First-principles data

Within r²SCAN+rVV10, P213 CoSi(100) on I41md TaP(001), fit 2 is found to have a shortest distance across of 2.35 Å and a contact potential of 0.0451 eV.
the Pnma BiCuS2(001)/Fd-3m germanium(100) interface was studied in r²SCAN+rVV10, where its shortest distance across equals 2.42 Å.
the R-3c LaCuO3(10-14)/Fd-3m lanthanum zirconate (110) interface was studied in r²SCAN+rVV10, where its shortest distance across equals 2.07 Å and its interface dipole equals 0.66 eV.
Within r²SCAN+rVV10, Fm-3m Al(100) on I4/m Ba2CaWO6(110) is found to have a shortest distance across of 1.73 Å and an interface dipole of 2.67 eV.